BaCdSbF in P4/nmm by r²SCAN → unit cell volume 208.8 Å³, number of atoms in the cell 8, volume per atom 26.10 Å³
Mo3N in #182 by r2SCAN+SOC → unit cell volume 105.1 Å³, number of formula units Z 2, volume per atom 13.13 Å³
manganomanganic oxide in #141 by r²SCAN → unit cell volume (Z = 4) 311.4 Å³, volume per atom 11.12 Å³
In2TeP in #40 by LDA → unit cell volume (Z = 8) 817.3 Å³
Ga3PdSc2 in #194 by PET-OMat-S (machine-learned potential) → unit cell volume 209.5 Å³, number of formula units Z 2
ZnLi2Ge in #194 by r²SCAN → unit cell volume 129.3 Å³, number of formula units Z 2
GaInHf4O2 in #187 by HSE06 → volume of the unit cell 128.0 Å³, number of formula units Z 1, volume per atom 16.00 Å³
Bi2CdS4 in #166 by r2SCAN+D3(BJ) → cell volume V (hexagonal axes) 510.1 Å³, number of atoms in the cell 21
AgErGe in #189 by PBE → conventional cell volume 184.1 Å³, number of formula units Z 3, volume per atom 20.46 Å³
LiFeSi2O6 in C2/c by HSE06 (remark: not the ground state) → unit cell volume 420.5 Å³, number of formula units Z 4
In3Ga2Al3P8 in Cm by PET-MAD-S 1.6 (machine-learned potential) → volume of the unit cell (32 atoms) 712.6 Å³, volume per atom 22.27 Å³
Ru3YbB2 in #191 by PBEsol → unit cell volume 76.89 Å³, number of atoms in the cell 6, volume per atom 12.82 Å³